Computed values

crystal & space group & system & method & remark & result \\
\hline
ordered GaSb$_{0.5}$P$_{0.5}$ & I$\bar{4}$2d & P-on-Ga antisite defect & r2SCAN with HSE06 band edges & - & zero-phonon line (ZPL) for electron capture at q = +1 0.84 eV; E$_{rel}$ (e⁻ capture at q = +1) 0.15 eV; ⟨ħω⟩ (e⁻ capture, initial q = +1) 31 meV; classical barrier height E$_b$ for radiationless electron capture at defect charge +1 0.83 eV; PL peak position for radiative electron capture by the +1 charge state 0.69 eV; emission FWHM at room temperature for electron capture in charge state +1 0.22 eV \\
ZnV$_2$O$_6$ & Pbcn & vanadium-on-Zn antisite defect & r2SCAN with HSE06 band edges & further charges may be stable & no-phonon line energy for hole trapping by the defect in charge state +2 1.96 eV; relaxation energy E$_{rel}$ (hole capture, initial charge +2) 0.73 eV; ⟨ħω⟩ (h⁺ capture, initial q = +2) 77 meV; lower-bound Huang-Rhys factor for capture of a hole by the defect with charge +2 9.4; classical barrier for nonradiative hole capture in charge state +2 0.52 eV; PL band maximum ħω_max for radiative capture of a VBM hole in charge state +2 1.23 eV \\
Li$_2$GeO$_3$ & Cmc2$_1$ & Al atom occupying a Ge lattice site & r2SCAN with HSE06 band edges & - & zero-phonon line (ZPL) for electron capture at q = 0 3.86 eV; E$_{rel}$ (e⁻ capture at q = 0) 0.97 eV; ⟨ħω⟩ (e⁻ capture, initial q = 0) 71 meV; lower bound on the Huang–Rhys factor S for electron capture in charge state 0 13.7; classical barrier height E$_b$ for radiationless electron capture at defect charge 0 2.15 eV; PL peak position for radiative electron capture by the 0 charge state 2.89 eV \\
MgB$_9$N & R$\bar{3}$m & Si atom occupying a N lattice site & r2SCAN with HSE06 band edges & further charges may be stable & no-phonon line energy for hole trapping by the defect in charge state -1 2.13 eV; relaxation energy E$_{rel}$ (hole capture, initial charge -1) 0.52 eV; ⟨ħω⟩ (h⁺ capture, initial q = -1) 62 meV; lower-bound Huang-Rhys factor for capture of a hole by the defect with charge -1 8.5; classical barrier for nonradiative hole capture in charge state -1 1.22 eV; PL band maximum ħω_max for radiative capture of a VBM hole in charge state -1 1.60 eV \\
ordered InAs$_{0.25}$P$_{0.75}$ & P$\bar{4}$3m & In vacancy defect & r2SCAN+rVV10 with HSE06 band edges & - & zero-phonon line (ZPL) for electron capture at q = +3 0.83 eV; E$_{rel}$ (e⁻ capture at q = +3) 0.32 eV; ⟨ħω⟩ (e⁻ capture, initial q = +3) 12 meV; lower bound on the Huang–Rhys factor S for electron capture in charge state +3 25.9; classical barrier height E$_b$ for radiationless electron capture at defect charge +3 0.21 eV; PL peak position for radiative electron capture by the +3 charge state 0.51 eV \\
ordered Ga$_{0.75}$Al$_{0.25}$P & P$\bar{4}$3m & Ga interstitial & r2SCAN with HSE06 band edges & further charges may be stable & zero-phonon line (ZPL) for electron capture at q = +2 1.70 eV; E$_{rel}$ (e⁻ capture at q = +2) 0.13 eV; PL peak position for radiative electron capture by the +2 charge state 1.57 eV; emission FWHM at room temperature for electron capture in charge state +2 0.19 eV \\
CuTiPSe$_5$ & P$\bar{1}$ & Pr atom occupying a Cu lattice site, Wyckoff position 2i (0.04, 0.35, 0.37) & r2SCAN+rVV10 with HSE06 band edges & further charges may be stable & zero-phonon line (ZPL) for electron capture at q = +2 0.76 eV; E$_{rel}$ (e⁻ capture at q = +2) 0.18 eV; PL peak position for radiative electron capture by the +2 charge state 0.57 eV \\
orthorhombic perovskite ScAlO$_3$ & - & Sc vacancy defect & r2SCAN with HSE06 band edges & - & zero-phonon line (ZPL) for electron capture at q = -2 4.35 eV; E$_{rel}$ (e⁻ capture at q = -2) 1.14 eV; ⟨ħω⟩ (e⁻ capture, initial q = -2) 69 meV; lower bound on the Huang–Rhys factor S for electron capture in charge state -2 16.5; classical barrier height E$_b$ for radiationless electron capture at defect charge -2 2.28 eV; PL peak position for radiative electron capture by the -2 charge state 3.22 eV \\